Calculated properties

r2SCAN+rVV10 run on CaYAgSe3 (space group P2_1/m), at 300 kelvin finished: median free path (heat carriers) = 22 nm, median speed (heat carriers) = 2.0 km/s, median lifetime (heat carriers) = 11 ps
RPBE run on CePt2In6Pb (118) surface (space group I4/mmm) finished: surface energy = 0.59 J/m2
DFT-r2SCAN run on FeSi (space group C2/m) finished: volume = 11.0 Å³/atom
r2SCAN+D3(BJ) run on Sn3S5Se (space group P31m) finished: hole mass (harmonic mean over directions) = 1.371 m_e
DFT-r2SCAN run on Ba8RhPd2Ag (space group P2/m) finished: states at the Fermi level per eV per atom of its element (Ba 5d) = 0.32, states at the Fermi level per eV per atom of its element (Rh 4d) = 0.080, states at the Fermi level per eV per atom of its element (Pd 4d) = 0.026, states at the Fermi level per eV per atom of its element (Ag 4d) = 0.007
DFT-r2SCAN run on Sc7NCl12 (space group R-3) finished: magnetic moment = 0.00 μB/atom
DFT-r2SCAN run on Sc2Ta3C4 (space group C2/m) finished: formation energy = -0.80 eV/atom
r2SCAN+rVV10 with dielectric-dependent hybrid r2SCAN band edges run on I-42d MgGeP2(001) on I-42d ZnSnP2(100) (remark: not checked against measurements) finished: valence offset (film less substrate) = -0.37 eV, conduction offset (film less substrate) = 0.12 eV